| formula | symmetry | functional | remark | result |
|---|---|---|---|---|
| K2HfTiS4 | P2/m, #10 | PET-MAD-S 1.6 (machine-learned potential) | - | cell volume V 170.3 Å³; number of formula units Z 1; volume per atom 21.29 Å³ |
| CrSi2 | P6422 | TPSS | - | cell volume V 104.3 Å³; number of atoms in the cell 9; volume per atom 11.59 Å³ |
| Mg3AgIn12 | P4/mmm, #123 | r2SCAN | - | cell volume V (Z = 1) 384.8 Å³; volume per atom 24.05 Å³ |
| CsLiCdO2 | C2/m, #12 | r2SCAN | - | cell volume V (20 atoms) 348.8 Å³ |
| thallium monotelluride | I4/mcm, #140 | r2SCAN | - | cell volume V (32 atoms) 1077 Å³; volume per atom 33.65 Å³ |
| HZO | C2/m, #12 | PBE | - | cell volume V (24 atoms) 346.8 Å³; volume per atom 14.45 Å³ |
| Ta3Co5 | Cmmm, #65 | EAM (force field) | doubtful: it relaxed to a cell whose proportions differ from the given one's by over 8% | cell volume V (16 atoms) 208.8 Å³ |
| TiTa5Nb2 | I4/mmm | r2SCAN | - | cell volume V 286.4 Å³; number of formula units Z 2 |
| Ba2Ca2SiGeS8 | Pm | r²SCAN+D3(BJ)-ATM | - | cell volume V 347.9 Å³; number of formula units Z 1; volume per atom 24.85 Å³ |
| Mg3Al2N4 | C2/c, #15 | r2SCAN | - | cell volume V 388.4 Å³; number of formula units Z 4 |
| VTiSn2C4 | P3m1, #156 | PBEsol | - | cell volume V 111.9 Å³; number of formula units Z 1; volume per atom 13.99 Å³ |
| pyrochlore cadmium pyrotantalate | - | r2SCAN | - | cell volume V 1122 Å³; number of atoms in the cell 88 |
| La5As4Bi | R-3m, #166 | SevenNet-l3i5 (machine-learned potential) | - | cell volume V (hexagonal axes) 930.9 Å³; number of atoms in the cell 30 |
| NiMn | P4/mmm, #123 | PBEsol | - | cell volume V 21.94 Å³; number of atoms in the cell 2 |
| SnSiO4 | R-3m | SevenNet-l3i5+D3(BJ) (machine-learned potential) | - | cell volume V (hexagonal axes) 797.2 Å³; number of atoms in the cell 36 |
| ZrO2 | P42/nmc | r2SCAN | - | cell volume V 67.78 Å³; number of atoms in the cell 6 |